Calculated properties

Task: estimate the r²SCAN result for Mg₈Pt₄Pd₂LiZn in P2/m.
Answer: ⟨d_NN⟩ (Li site, 14-fold coordination) 2.926 Å